Simulation summary

Compound  Space group  Method  Result
CaCuLaRh  Amm2  r2SCAN  energy above hull 74 meV/atom; cohesive energy 4.22 eV/atom; states at Fermi level 0.54 per eV per atom; unenhanced Sommerfeld coefficient 5.08 mJ/(mol K²); density 6.01 g/cm³
SiTaTe  P4/nmm  r2SCAN+rVV10  energy above hull 57 meV/atom; cohesive energy 5.65 eV/atom; states at Fermi level 0.39 per eV per atom; unenhanced Sommerfeld coefficient 2.73 mJ/(mol K²); density 8.88 g/cm³; formation energy with spin-orbit coupling -0.424 eV/atom
NbPt9Zr2  P4/mmm  r2SCAN  energy above hull 73 meV/atom; cohesive energy 6.66 eV/atom; states at Fermi level 0.47 per eV per atom; unenhanced Sommerfeld coefficient 13.2 mJ/(mol K²); density 17.48 g/cm³; formation energy with spin-orbit coupling -0.888 eV/atom
La2PbTe  P4/mmm  r2SCAN+rVV10  energy above hull 0.0 meV/atom; cohesive energy 4.89 eV/atom; states at Fermi level 0.28 per eV per atom; unenhanced Sommerfeld coefficient 2.60 mJ/(mol K²); density 7.28 g/cm³; formation energy with spin-orbit coupling -1.407 eV/atom
InSb4Te7  P-3m1  r2SCAN+rVV10  energy above hull 19 meV/atom; cohesive energy 2.78 eV/atom; states at Fermi level 0.26 per eV per atom; unenhanced Sommerfeld coefficient 7.3 mJ/(mol K²); density 6.43 g/cm³; formation energy with spin-orbit coupling -0.159 eV/atom
Ni6Si5  P2_1/m  r2SCAN  energy above hull 32 meV/atom; cohesive energy 5.12 eV/atom; states at Fermi level 0.16 per eV per atom; unenhanced Sommerfeld coefficient 4.1 mJ/(mol K²); density 6.22 g/cm³
ZrCu2Al5  I4/mmm  r2SCAN  energy above hull 19 meV/atom; cohesive energy 4.30 eV/atom; states at Fermi level 0.24 per eV per atom; unenhanced Sommerfeld coefficient 4.48 mJ/(mol K²); density 4.88 g/cm³
CaCoIrGe2  I-4m2  r2SCAN  energy above hull 7 meV/atom; cohesive energy 4.90 eV/atom; states at Fermi level 0.30 per eV per atom; unenhanced Sommerfeld coefficient 3.55 mJ/(mol K²); density 8.50 g/cm³; formation energy with spin-orbit coupling -0.553 eV/atom
PdPt2Sb2  R-3m  r2SCAN  energy above hull 2 meV/atom; cohesive energy 4.53 eV/atom; states at Fermi level 0.35 per eV per atom; unenhanced Sommerfeld coefficient 4.15 mJ/(mol K²); density 12.33 g/cm³; formation energy with spin-orbit coupling -0.394 eV/atom
As2Cu2LaNa  P-3m1  r2SCAN  energy above hull 1 meV/atom; cohesive energy 3.89 eV/atom; states at Fermi level 0.10 per eV per atom; unenhanced Sommerfeld coefficient 1.38 mJ/(mol K²); density 5.91 g/cm³
Fe4SnV  F-43m  r2SCAN  energy above hull 90 meV/atom; cohesive energy 4.43 eV/atom; states at Fermi level 0.53 per eV per atom; unenhanced Sommerfeld coefficient 7.56 mJ/(mol K²); density 7.82 g/cm³; formation energy with spin-orbit coupling 0.007 eV/atom
Cl6Ir2KO2  Immm  r2SCAN+rVV10  energy above hull 23 meV/atom; cohesive energy 3.72 eV/atom; states at Fermi level 0.19 per eV per atom; unenhanced Sommerfeld coefficient 4.8 mJ/(mol K²); density 4.80 g/cm³; formation energy with spin-orbit coupling -1.040 eV/atom
Fe3Mn  Pmm2  r2SCAN  energy above hull 160 meV/atom; cohesive energy 4.15 eV/atom; states at Fermi level 0.64 per eV per atom; unenhanced Sommerfeld coefficient 6.04 mJ/(mol K²); density 7.20 g/cm³
Pd6TaW  Pmm2  r2SCAN  energy above hull 75 meV/atom; cohesive energy 5.31 eV/atom; states at Fermi level 0.54 per eV per atom; unenhanced Sommerfeld coefficient 10.16 mJ/(mol K²); density 13.88 g/cm³; formation energy with spin-orbit coupling -0.245 eV/atom
LaRuSn2  P2_1/m  r2SCAN  energy above hull 23 meV/atom; cohesive energy 4.76 eV/atom; states at Fermi level 0.34 per eV per atom; unenhanced Sommerfeld coefficient 3.24 mJ/(mol K²); density 7.87 g/cm³; formation energy with spin-orbit coupling -0.573 eV/atom
As3TeY4  Pmmm  r2SCAN+rVV10  energy above hull 31 meV/atom; cohesive energy 5.42 eV/atom; states at Fermi level 0.23 per eV per atom; unenhanced Sommerfeld coefficient 4.40 mJ/(mol K²); density 5.76 g/cm³; formation energy with spin-orbit coupling -1.790 eV/atom